Calculated properties

With HSE06 + SOC, we obtain for electrons in CsIOF4 (Pnma) (remark: The electrons are so heavy that they may hop rather than move in bands, which the calculation assumes) a thermopower S with 1e+18 carriers/cm³ at 300 K of -711 μV/K, a thermopower S with 1e+19 carriers/cm³ at 300 K of -512 μV/K, a thermopower S with 1e+20 carriers/cm³ at 300 K of -314 μV/K and a thermopower S with 1e+21 carriers/cm³ at 300 K of -120 μV/K.
With r2SCAN + SOC, we obtain for holes in köttigite (Zn3(AsO4)2·8H2O) (remark: The holes are so heavy that they may hop rather than move in bands, which the calculation assumes) a thermopower S with 1e+18 carriers/cm³ at 300 K of 722 μV/K, a thermopower S with 1e+19 carriers/cm³ at 300 K of 524 μV/K, a thermopower S with 1e+20 carriers/cm³ at 300 K of 326 μV/K and a thermopower S with 1e+21 carriers/cm³ at 300 K of 132 μV/K.